At the r²SCAN level, ScFePH (P4/nmm) shows a g(E$_{F}$) of 0.17 per eV per atom. At the r²SCAN level, Cu$_{3}$Zn$_{2}$ (C2/m) shows a g(E$_{F}$) of 0.25 per eV per atom. At the r²SCAN level, Ti$_{2}$Ru$_{3}$Ga (P4/mmm) shows a g(E$_{F}$) of 0.41 per eV per atom. At the r²SCAN level, Zr4Ga5Al (P4/m) shows a g(E$_{F}$) of 0.49 per eV per atom. According to r²SCAN, Pd8SbSe2 (C2/m) has a g(E$_{F}$) of 0.44 per eV per atom. At the r2SCAN+U level, Sr4MnRuO8 (P4/mmm) shows a g(E$_{F}$) of 0.12 per eV per atom. According to r²SCAN, V$_{6}$FeSi (Pm$\bar{3}$) has a g(E$_{F}$) of 0.87 per eV per atom. At the r²SCAN level, Hf2Mo3B4 (Pnma) shows a g(E$_{F}$) of 0.22 per eV per atom. According to r²SCAN, SrNi3Zn9 (C2/m) has a g(E$_{F}$) of 0.38 per eV per atom. According to r²SCAN, Zr8ZnC4 (I4/m) has a g(E$_{F}$) of 0.57 per eV per atom. At the r²SCAN level, Cu$_{6}$AgSn (P$\bar{6}$m2) shows a g(E$_{F}$) of 0.28 per eV per atom. According to r²SCAN, Ca8Cu2Ga (Cm) has a g(E$_{F}$) of 0.59 per eV per atom. At the r²SCAN level, Sc$_{10}$Ge$_{4}$N$_{3}$ (I4/mmm) shows a g(E$_{F}$) of 0.61 per eV per atom. According to r²SCAN, Ti$_{3}$Nb$_{3}$Ir$_{2}$ (R32) has a g(E$_{F}$) of 0.60 per eV per atom. At the r²SCAN level, YAl (Cmcm) shows a g(E$_{F}$) of 0.64 per eV per atom. According to r²SCAN, Ca2AlSi3 (Imm2) has a g(E$_{F}$) of 0.29 per eV per atom.